DFT results

## 8H-ZnS (P63mc)
r2SCAN results
computed minimum direct energy gap: 2.721 eV
measured: band gap 3.83 eV (8H)

## orthorhombic Pd5LaSi2 (Immm)
r2SCAN results
reflectivity at 450 nm: 50 %
reflectivity at 550 nm: 56 %
reflectivity at 633 nm: 58 %
reflectivity at 650 nm: 58 %

## rock-salt lead(II) telluride (Fm-3m)
a fit to the RPA's screening (on r2SCAN's bands) results
screening parameter μ: 1.14 Å⁻¹

## monoclinic VTlAsO6 (C2)
r2SCAN results
ΔE_f: -1.62 eV per atom

## trigonal Bi2Sr5Te2S6 (P-3m1)
r2SCAN+SOC results
magnitude of the valence-band spin splitting: 0.00 meV
coefficient α of the SOC-induced valence-band spin splitting: 0.00 eV Å
spin splitting of the conduction band: 0.00 meV
spin-splitting parameter α of the conduction band: 0.00 eV Å

## triclinic C16H24N2NiO14S2 (P-1)
r2SCAN+rVV10 results
mean Bader effective charge Q_B of N: 0.28 e
mean Bader effective charge Q_B of H: 0.37 e
mean Bader effective charge Q_B of Ni: 1.38 e
mean Bader effective charge Q_B of C: 0.21 e
mean Bader effective charge Q_B of O: -1.05 e
mean Bader effective charge Q_B of S: 0.19 e

## CaHOF (Pmn21), (100) surface, 10.6 Å film
TASK results
remark: doubtful: the result may have an error that comes from the set-up or the analysis
computed minimum direct energy gap: 5.999 eV

## ThHf2N3 (P-3m1)
r2SCAN results
ΔE_f: -1.84 eV per atom

## hexagonal Ru3Mo (P-6m2)
r2SCAN results
a-axis CTE at 300 K: 6.4 ×10⁻⁶ K⁻¹
α_b (300 K): 6.4 ×10⁻⁶ K⁻¹
c-axis CTE at 300 K: 8.8 ×10⁻⁶ K⁻¹

## monoclinic CH6N2 (P21/c)
r2SCAN+rVV10 results
phonon cutoff frequency: 3499 cm^-1
highest LO phonon frequency at Γ: 3499 cm^-1
average phonon frequency: 1360 cm^-1
Debye temperature θ_D from the average phonon frequency: 2608 K
width of the largest phonon bandgap: 1247 cm^-1
zero-point energy correction: 252.8 meV atom⁻¹

## cubic Zn4NbHf (F-43m)
r2SCAN results
magnitude of the Nb quadrupole coupling constant: 21.6 MHz
highest Nb NQR frequency: 3.60 MHz
EFG V_zz (Zn): 4.76 ×10²¹ V/m²
electric field gradient asymmetry η at the zinc nucleus: 0.00
magnitude of the Zn quadrupole coupling constant: 14.0 MHz
highest Zn NQR frequency: 4.21 MHz

## orthorhombic CdAuEu (Pnma)
r2SCAN results
total magnetic moment per atom: 0.00 μB per atom

## orthorhombic RhNbTa2 (Ama2)
r2SCAN results
Ta-5d N(E_F) per eV per Ta atom: 0.37
Nb-4d N(E_F) per eV per Nb atom: 0.47
Rh-4d N(E_F) per eV per Rh atom: 0.32

## Ti3V2Mn3 (Immm)
r2SCAN results
stiffness coefficient c11: 223 GPa
stiffness coefficient c12: 27.3 GPa
stiffness coefficient c13: 40.1 GPa
stiffness coefficient c22: 218 GPa
stiffness coefficient c23: 65.4 GPa
stiffness coefficient c33: 207 GPa

## ScAl7N8 (Cm), N vacancy, site 2a at 0.76 0 0.65
DD-RSH-CAM results
remark: further charges may be stable
zero-phonon line for electron capture in charge state +2: 4.16 eV
Franck–Condon relaxation energy on electron trapping by the +2 charge state: 1.06 eV
average phonon energy for electron capture in charge state +2: 56 meV
lower bound on the HR factor for electron capture at charge +2: 18.8
classical barrier for nonradiative electron capture in the +2 charge state: 2.28 eV
peak emission energy E_em for electron capture at charge +2 (if radiative): 3.11 eV

## monoclinic Sc4SrSi5O17 (P21/m)
HSE06 results
computed bandgap energy: 6.48 eV